Task: estimate the DFT (r2SCAN) result for the 189Os Mössbauer spectrum of Na2GeOsO6 (P1).
Answer: Os IS (vs. 189Ir source) -1.02 mm/s

Q: What does DFT (r2SCAN) give for the 189Os Mössbauer spectrum of cubic Laves phase UOs2?
A: The Os IS (vs. 189Ir source) is -1.46 mm/s.

Q: What does DFT (r2SCAN) give for the 189Os Mössbauer spectrum of Li6OsN4 (P42/nmc)?
A: The Os IS (vs. 189Ir source) is -1.87 mm/s.

Q: What does DFT (r2SCAN) give for the 189Os Mössbauer spectrum of UNpNiOs (F-43m)?
A: The Os IS (vs. 189Ir source) is -1.02 mm/s.

Task: estimate the DFT (r2SCAN) result for the 189Os Mössbauer spectrum of Fr3OsF7 (P4/mbm).
Answer: Os IS (vs. 189Ir source) 1.48 mm/s

Q: What does DFT (r2SCAN) give for the 189Os Mössbauer spectrum of Cs3K2OsO6 (C2/m)?
A: The Os IS (vs. 189Ir source) is -1.65 mm/s.